With r²SCAN, we obtain for ordered YAu2In0.5Ga1.5 (space group P-4m2, No. 115) a free-carrier plasma frequency of 5.49 eV, a √⟨v_F²⟩ of 7.42 ×10⁵ m/s, a ρλ of 12.9 ×10⁻¹⁶ Ω m², an ωp,min of 5.26 eV, a Drude plasma energy (maximum over directions) of 5.60 eV and a product of resistivity and electron mean free path along the most favourable axis of 12.2 ×10⁻¹⁶ Ω m².

Calculations on ordered Ta0.25Nb0.75Mo2 (space group Immm, No. 71) with r²SCAN yield a free-carrier plasma frequency of 6.75 eV, a √⟨v_F²⟩ of 8.29 ×10⁵ m/s, a ρλ of 9.49 ×10⁻¹⁶ Ω m², an ωp,min of 6.43 eV, a Drude plasma energy (maximum over directions) of 6.92 eV and a product of resistivity and electron mean free path along the most favourable axis of 9.08 ×10⁻¹⁶ Ω m².

Calculations on Ba2Pd6AlGe (space group C2/m) with r²SCAN yield a free-carrier plasma frequency of 2.96 eV, a √⟨v_F²⟩ of 4.41 ×10⁵ m/s, a ρλ of 27.9 ×10⁻¹⁶ Ω m², an ωp,min of 2.51 eV, a Drude plasma energy (maximum over directions) of 3.35 eV and a product of resistivity and electron mean free path along the most favourable axis of 21.7 ×10⁻¹⁶ Ω m².

With r²SCAN, we obtain for MnCoAs2 (space group Pmc21, No. 26) a free-carrier plasma frequency of 2.27 eV, a √⟨v_F²⟩ of 2.37 ×10⁵ m/s, a ρλ of 24.4 ×10⁻¹⁶ Ω m², an ωp,min of 1.54 eV, a Drude plasma energy (maximum over directions) of 3.15 eV and a product of resistivity and electron mean free path along the most favourable axis of 13.5 ×10⁻¹⁶ Ω m².